DFT results

r²SCAN+rVV10 gives AlSbSeCl4 (I-4) a mean Bader charge (Al) of 2.46 e, a mean Bader charge (Sb) of 1.25 e, a mean Bader charge (Se) of -0.54 e and a mean Bader charge (Cl) of -0.79 e. r²SCAN+rVV10 predicts that ScPuBr<sub>5</sub> (P2<sub>1</sub>/m) has a mean Bader charge (Sc) of 1.80 e, a mean Bader charge (Pu) of 1.65 e and a mean Bader charge (Br) of -0.69 e.